ZnHgCu$_3$ (space group #15) | HSE06 | E$_{form}$ 0.00 eV atom⁻¹
Mg$_3$Be$_2$SSe$_4$ (space group #119) | PET-MAD-S 1.6 (machine-learned potential) | E$_{form}$ -1.23 eV atom⁻¹
ZrAg$_2$Ca$_2$Se$_4$S (space group #8) | SevenNet-0 (machine-learned potential) | E$_{form}$ -1.20 eV atom⁻¹
RuTi$_5$ (space group #123) | vdW-DF3-opt2 | E$_{form}$ -0.22 eV atom⁻¹
AgBa$_2$P (space group #166) | r2SCAN+rVV10 | E$_{form}$ -0.76 eV atom⁻¹
NbCs$_2$I$_4$F$_2$ (space group #139) | r2SCAN+rVV10 | E$_{form}$ -1.89 eV atom⁻¹
Ag4RuO5 (space group P-1) | r2SCAN | E$_{form}$ -0.47 eV atom⁻¹
PdInGa2 (space group Cmcm) | r2SCAN | E$_{form}$ -0.32 eV atom⁻¹
Ti2AlC MAX phase (space group P63/mmc) | BLYP | E$_{form}$ -0.70 eV atom⁻¹
InSr$_4$Ge$_3$ (space group #25) | r2SCAN | E$_{form}$ -0.69 eV atom⁻¹
ordered Cd$_{0.5}$Hg$_{0.5}$Se$_{0.25}$Te$_{0.75}$ (space group #42) | PET-OMAD-S (machine-learned potential) | E$_{form}$ -0.28 eV atom⁻¹
Bi$_2$IrLiO$_6$ (space group #146) | TM | E$_{form}$ -1.28 eV atom⁻¹
AgBiO3 (space group C2/m) | r2SCAN+D4 | E$_{form}$ -0.70 eV atom⁻¹
GdLi$_4$SbO$_6$ (space group #5) | r2SCAN | E$_{form}$ -2.32 eV atom⁻¹
NbGe$_{32}$Si$_{31}$ (space group #215) | r2SCANh | E$_{form}$ 0.05 eV atom⁻¹
PbCsCO$_3$F (space group #187) | vdW-DF2 | E$_{form}$ -2.04 eV atom⁻¹
ZrGaCuSe$_3$ (space group #63) | r2SCAN | E$_{form}$ -0.88 eV atom⁻¹
ordered MgZr$_{0.5}$Ti$_{0.5}$N$_2$ (space group #10) | r2SCAN | E$_{form}$ -1.55 eV atom⁻¹
V$_2$B$_2$O$_5$ (space group #2) | r2SCAN+U | E$_{form}$ -2.45 eV atom⁻¹
ordered In$_{0.4}$Ga$_{0.4}$Al$_{0.2}$As (space group #119) | LDA (remark: doubtful: it includes the strain energy of another functional's geometry) | E$_{form}$ -0.29 eV atom⁻¹
Fe$_{0.5}$Rh$_{0.5}$Ga$_3$ (space group #136), random solid solution | r2SCAN | E$_{form}$ -0.28 eV atom⁻¹
Cs$_2$NiC$_4$N$_4$ (space group #140) | r2SCAN | E$_{form}$ -0.20 eV atom⁻¹
InAu$_2$Pd$_2$ (space group #12) | r2SCAN | E$_{form}$ -0.32 eV atom⁻¹
Cu3Ga2Sb (space group P4/mmm) | OFR2 | E$_{form}$ 0.16 eV atom⁻¹